Computed values

ordered Mg₀.₂₅Cd₀.₇₅Te (space group Amm2, No. 38), Cd antisite on the Te site, Wyckoff position 4d (0, 0.25, 0.88) by r²SCAN+rVV10 with HSE06 band edges (remark: further charges may be stable) -> zero-phonon line for electron capture in charge state +1 0.98 eV, Franck–Condon shift for electron capture at charge +1 0.85 eV, mean phonon energy of the q → q − 1 electron-capture transition with q = +1 8 meV, lower bound on the Huang–Rhys factor S for electron capture in charge state +1 111.5, classical electron capture barrier ΔEb (initial charge +1) 0.00 eV
Ca2Sb2S5 (space group P21/c), electrons by r²SCAN + SOC -> thermoelectric power at 600 K and a carrier density of 1e+18 cm⁻³ -604 uV/K, thermoelectric power at 600 K and a carrier density of 1e+19 cm⁻³ -406 uV/K, thermoelectric power at 600 K and a carrier density of 1e+20 cm⁻³ -206 uV/K, thermoelectric power at 600 K and a carrier density of 1e+21 cm⁻³ -31 uV/K
MgFeV(P₂O₇)₂ (space group P1, No. 1) by HSE06 hybrid DFT -> magnitude of the largest Fe magnetic moment within atomic spheres 4.04 μB, magnitude of the largest V magnetic moment within atomic spheres 1.51 μB, magnitude of the largest O magnetic moment within atomic spheres 0.10 μB
Tl₂NiPu₃O₁₂ (space group C2/m, No. 12) by r2SCAN meta-GGA -> convex hull distance ΔE_hull 130 meV per atom, E_coh per atom 4.96 eV per atom, D_calc 7.69 g/cm³, E_form (SOC) -2.101 eV per atom
Ga3B3As4Bi2 (space group P3m1) by GGA-PBEsol -> atomic volume 21 Å³ per atom
TiRh₄Zn₂Al (space group P4/mmm, No. 123), (101)-oriented surface, a half-occupied layer of Zn termination above 2 Rh by r2SCAN meta-GGA -> work function φ 4.4 eV
Sc₂Pt₃In₅ (space group Cmc2₁, No. 36) by r2SCAN meta-GGA -> occupation n_3d per Sc atom 1.7, barycentre of the filled part of the Sc 3d band referenced to the Fermi energy -2.01 eV, occupation n_5d per Pt atom 9.0, barycentre of the filled part of the Pt 5d band referenced to the Fermi energy -3.54 eV, occupation n_5s per In atom 1.1, barycentre of the filled part of the In 5s band referenced to the Fermi energy -6.08 eV
MgCu₅O₆ (space group P4mm, No. 99), at 3 GPa by vdW-DF -> theoretical E_gap 0.0 eV
YPd2B (space group P6222) by r2SCAN meta-GGA -> absorption cross section per particle volume (C_abs/V) for a small sphere immersed in water, 400 to 700 nm 17 μm²/μm³, absorption cross section per particle volume (C_abs/V) for a small sphere immersed in water, 700 to 1350 nm 5.2 μm²/μm³
Ba₂Sr₂Bi₂O (space group I4/mmm, No. 139) by r²SCAN+rVV10 -> magnitude of e²qQ/h at the Sr site 68.2 MHz, highest Sr NQR frequency 11.4 MHz, zz component of the Bi electric-field-gradient tensor in its principal axis system -0.29 ×10²¹ V/m², EFG asymmetry parameter η at the Bi site 0.00, magnitude of e²qQ/h at the Bi site 3.00 MHz, highest Bi NQR frequency 0.500 MHz
Sr₂RhRuO₆ (space group R-3, No. 148), (10-14)-oriented surface, a half-occupied layer of O termination above a half-occupied layer of O and Sr₂RhRuO₂ by r2SCAN meta-GGA -> theoretical electronic band gap of the surface 0.00 eV
CePaO₄ (space group R-3m, No. 166) by r2SCAN meta-GGA -> occupation n_5d per Ce atom 1.1, occupied Ce 5d band center relative to the valence band maximum -5.74 eV, occupation n_4f per Ce atom 1.2, occupied Ce 4f band center relative to the valence band maximum -0.76 eV, occupation n_6d per Pa atom 1.5, occupied Pa 6d band center relative to the valence band maximum -6.43 eV